* Mg3Pd2Zn (space group P4/mmm): r²SCAN electron occupation of the 4d subshell per palladium atom 9.7, occupied Pd 4d band center relative to the Fermi level -3.22 eV, electron occupation of the 3d subshell per zinc atom 10, occupied Zn 3d band center relative to the Fermi level -7.59 eV
* monoclinic LaAuOS (space group P2_1, no. 4): r²SCAN b-axis electron effective mass 0.87 m_0, electron effective mass along a 1.2 m_0, electron effective mass perpendicular to the ab plane 26 m_0
* orthorhombic UW3O11 (space group Pmma, no. 51): r²SCAN+U magnitude of the U spin magnetic moment with spin-orbit coupling 0.75 μ_B, net spin magnetic moment including spin–orbit interaction 1.73 μB per formula unit
* ZrRu4Zn2Ge (space group P4/mmm): r²SCAN Ru NQCC (absolute value) 20.3 MHz, highest Ru NQR frequency 6.01 MHz, electric field gradient V_zz at Ge 1.78 ×10²¹ V/m², asymmetry parameter η of the Ge EFG tensor 0.00, Ge NQCC (absolute value) 8.45 MHz, highest Ge NQR frequency 1.41 MHz
* cubic NaCdIrH6 (space group F-43m, no. 216), at 7.5 gigapascals: PET-OMat-S (machine-learned potential) atomic volume 8.6 A^3/atom
* orthorhombic CsRb2AgF4 (space group Imm2, no. 44): GGA-PBEsol low-frequency dielectric constant 8.5
* monoclinic InTe2 (space group C2/m, no. 12): r²SCAN+rVV10 Pugh ratio (K/G) 2.23, P-wave velocity V_P 2.63 km/s, transverse acoustic velocity 1.40 km/s, average speed of sound 1.56 km/s, T_Debye 145 K, minimum lattice thermal conductivity 0.30 W/(m K)
* tetragonal Hf4FeCo3 (space group I4/mmm, no. 139): r²SCAN volume-specific absorption cross-section σ_abs/V of a small sphere in H₂O (400–700 nm) 10 μm²/μm³, volume-specific absorption cross-section σ_abs/V of a small sphere in H₂O (700–1350 nm) 7.6 μm²/μm³
* CaAl2O4 (space group P21): HSEsol magnetization M 0.00 μB/atom
* tetragonal Zn5Al4 (space group I4/mmm, no. 139): r²SCAN R(450 nm) 86 %, R(550 nm) 76 %, R(633 nm) 71 %, R(650 nm) 71 %
* tetragonal La6Sn3N2 (space group I4/mmm, no. 139): r²SCAN atomic volume 30.0 A^3/atom
* cubic HfBe13 (space group Fm-3c, no. 226): r²SCAN Fermi-level DOS projected onto Hf 5d orbitals (per eV per Hf atom) 0.77
* orthorhombic Y2ReC2 (space group Pnma, no. 62): r²SCAN atomic volume 16.6 A^3/atom
* rhombohedral Fe4CoSn2 (space group R-3m, no. 166): GGA-PBEsol magnetization M 1.39 μB/atom
* rhombohedral Fe4Ru8GaSi3 (space group R-3m, no. 166): r²SCAN + SOC magnetocrystalline anisotropy energy per unit volume 0.18 MJ/m³, anisotropy energy E_ani 0.059 meV per magnetic atom, magnetic anisotropy field H_K 0.52 T, dimensionless magnetic hardness (κ) 0.54, upper limit of the energy product 156 kJ/m³, spin contribution to the magnetization 0.88 T
* monoclinic Se2Cl2 (space group P2_1/c, no. 14): r²SCAN+rVV10 Se–Se nearest-neighbor distance 2.22 Å, d_NN(Se–Cl) 2.25 Å
* orthorhombic CaAu5Zn2 (space group Immm, no. 71): r²SCAN d_NN(Au–Zn) 2.49 Å, d_NN(Ca–Au) 3.26 Å
* tetragonal Y4Si2O7S3 (space group I4_1/amd, no. 141), conduction electrons: r²SCAN + SOC peak τ-scaled power factor σS²/τ at room temperature 5.6 ×10¹⁰ W/(m K² s), peak τ-scaled power factor σS²/τ at 600 K 9.3 ×10¹⁰ W/(m K² s), peak τ-scaled power factor σS²/τ at 900 K 10 ×10¹⁰ W/(m K² s)
* hexagonal FrVCl3 (space group P6_3/mmc, no. 194): r²SCAN+U+rVV10 electric field gradient V_zz at Fr 7.47 ×10²¹ V/m², asymmetry parameter η of the Fr EFG tensor 0.00, electric field gradient V_zz at V -0.29 ×10²¹ V/m², asymmetry parameter η of the V EFG tensor 0.00, V NQCC (absolute value) 0.363 MHz, highest V NQR frequency 0.078 MHz
* monoclinic Ga2SiS5 (space group C2/m, no. 12): r²SCAN+rVV10 magnetization M 0.00 μB/atom
* orthorhombic CsMn2V2O7Cl (space group Pma2, no. 28): r²SCAN+U magnetization M 0.00 μB/atom
* monoclinic CaCuScSe3 (space group P2_1/m, no. 11): r²SCAN frequency of the most intense IR-active phonon 187 cm⁻¹, integrated molar absorption coefficient of the strongest IR band 849 km/mol, combined IR intensity of all vibrational modes 2290 km/mol, maximum polar LO phonon wavenumber 289 cm⁻¹
* triclinic BaAg2GeTe3Se (space group P1, no. 1): r²SCAN+rVV10 C11 44.1 GPa, C12 26.5 GPa, C13 22.0 GPa, C22 46.9 GPa, C23 23.9 GPa, C33 58.5 GPa
* trigonal SrPtRuO6 (space group P312, no. 149), at a temperature of 600 K: r²SCAN cubic-to-harmonic force ratio in percent at classical thermal displacements 23, percent 4-phonon contribution to τ⁻¹ of heat-carrying phonons 11, off-diagonal contribution to lattice thermal conductivity in percent 12
* Y4GaAsSe2 (space group P2/m): r²SCAN Fermi-level DOS projected onto Y 4d orbitals (per eV per Y atom) 0.28, Fermi-level DOS projected onto Ga 4s orbitals (per eV per Ga atom) 0.002, Fermi-level DOS projected onto Ga 4p orbitals (per eV per Ga atom) 0.33, Fermi-level DOS projected onto As 4s orbitals (per eV per As atom) 0.001, Fermi-level DOS projected onto As 4p orbitals (per eV per As atom) 0.051, Fermi-level DOS projected onto Se 4p orbitals (per eV per Se atom) 0.041
* orthorhombic La2Pd9Al (space group Cmmm, no. 65): r²SCAN volume-specific absorption cross-section σ_abs/V of a small sphere in H₂O (400–700 nm) 16 μm²/μm³, volume-specific absorption cross-section σ_abs/V of a small sphere in H₂O (700–1350 nm) 4.3 μm²/μm³
* trigonal ordered Sn0.5Ge0.5As0.5P0.5 (space group P3m1, no. 156): r²SCAN+rVV10 atomic volume 23.8 A^3/atom
* Ba2Al3O6F (space group P-1): r²SCAN distance to the convex hull 2 meV/atom, cohesive energy 6.16 eV/atom, calculated density 4.27 g/cm³
* tetragonal LaRhPdGa2 (space group P4/nmm, no. 129): r²SCAN Im ε_inter at ħω = 0.5 eV 71, Im ε_inter at ħω = 0.75 eV 57, Im ε_inter at ħω = 1 eV 43, Im ε_inter at ħω = 1.25 eV 32, Im ε_inter at ħω = 1.5 eV 22, Im ε_inter at ħω = 2 eV 18
* monoclinic Ba2CaF8 (space group Cm, no. 8): r²SCAN bulk modulus B 55 GPa
* Ca2AuSn (space group Amm2): r²SCAN calculated band gap in the presence of spin-orbit coupling 0.00 eV
* orthorhombic Ta5Nb (space group Cmmm, no. 65): r²SCAN L* value 69, CIELAB a* 10, CIELAB b* -4, C*_ab 10